Computed values

We ran r2SCAN meta-GGA on CuInSn4 [C2/c] and found that its spectral width of the indefinite-permittivity range is 0.00 eV and its mean imaginary dielectric constant ε₂ due to interband transitions at wavelengths of 800 to 2500 nm is 94.
When CrRh₅Zn₂ [No. 139] is calculated with r2SCAN meta-GGA, the spectral width of the indefinite-permittivity range is 0.00 eV and the mean imaginary dielectric constant ε₂ due to interband transitions at wavelengths of 800 to 2500 nm is 68.
When BaMg₂Ga₃ [No. 63] is calculated with r2SCAN meta-GGA, the spectral width of the indefinite-permittivity range is 0.00 eV and the mean imaginary dielectric constant ε₂ due to interband transitions at wavelengths of 800 to 2500 nm is 31.
We ran r2SCAN meta-GGA on BaSrZn [No. 107] and found that its spectral width of the indefinite-permittivity range is 0.00 eV and its mean imaginary dielectric constant ε₂ due to interband transitions at wavelengths of 800 to 2500 nm is 29.
When Sc₃TiPt₄ [No. 139] is calculated with r2SCAN meta-GGA, the spectral width of the indefinite-permittivity range is 0.00 eV and the mean imaginary dielectric constant ε₂ due to interband transitions at wavelengths of 800 to 2500 nm is 27.
We ran r2SCAN meta-GGA on RuCuZn₃ [No. 63] and found that its spectral width of the indefinite-permittivity range is 0.00 eV and its mean imaginary dielectric constant ε₂ due to interband transitions at wavelengths of 800 to 2500 nm is 37.
We ran r2SCAN meta-GGA on Mo₄SnGeC₂ [No. 187] and found that its spectral width of the indefinite-permittivity range is 0.00 eV and its mean imaginary dielectric constant ε₂ due to interband transitions at wavelengths of 800 to 2500 nm is 44.
When Sc₃Rh₂Ga₄ [No. 12] is calculated with r2SCAN meta-GGA, the spectral width of the indefinite-permittivity range is 0.00 eV and the mean imaginary dielectric constant ε₂ due to interband transitions at wavelengths of 800 to 2500 nm is 27.
When LaAu₃Bi [No. 63] is calculated with r2SCAN meta-GGA, the spectral width of the indefinite-permittivity range is 0.00 eV and the mean imaginary dielectric constant ε₂ due to interband transitions at wavelengths of 800 to 2500 nm is 38.
We ran r2SCAN meta-GGA on La₂PtCu [No. 38] and found that its spectral width of the indefinite-permittivity range is 0.00 eV and its mean imaginary dielectric constant ε₂ due to interband transitions at wavelengths of 800 to 2500 nm is 32.
When PtCuSb₄ [No. 14] is calculated with r2SCAN meta-GGA, the spectral width of the indefinite-permittivity range is 0.00 eV and the mean imaginary dielectric constant ε₂ due to interband transitions at wavelengths of 800 to 2500 nm is 37.
We ran r2SCAN meta-GGA on Ca₂Ir₄CuGe₃ [No. 115] and found that its spectral width of the indefinite-permittivity range is 0.00 eV and its mean imaginary dielectric constant ε₂ due to interband transitions at wavelengths of 800 to 2500 nm is 37.
When TiV₅Pd₂ [No. 115] is calculated with r2SCAN meta-GGA, the spectral width of the indefinite-permittivity range is 0.00 eV and the mean imaginary dielectric constant ε₂ due to interband transitions at wavelengths of 800 to 2500 nm is 65.
When SrBi [P63/mmc] is calculated with r²SCAN+rVV10, the spectral width of the indefinite-permittivity range is 1.46 eV and the mean imaginary dielectric constant ε₂ due to interband transitions at wavelengths of 800 to 2500 nm is 0.10.
We ran r2SCAN meta-GGA on SrPtZn₂Al [No. 44] and found that its spectral width of the indefinite-permittivity range is 0.00 eV and its mean imaginary dielectric constant ε₂ due to interband transitions at wavelengths of 800 to 2500 nm is 43.
When Mg₂Pd₃Al₂ [No. 166] is calculated with r2SCAN meta-GGA, the spectral width of the indefinite-permittivity range is 0.00 eV and the mean imaginary dielectric constant ε₂ due to interband transitions at wavelengths of 800 to 2500 nm is 34.